- P2PtS6 (C2, monoclinic): r2SCAN+rVV10 with HSE06 band edges n type limit below conduction band 0.12 eV
- BaTeS3 (Pnma): r2SCAN+rVV10 with HSE06 band edges n type limit below conduction band 0.44 eV
- δ-O3W: r2SCAN with HSE06 band edges n type limit below conduction band -1.00 eV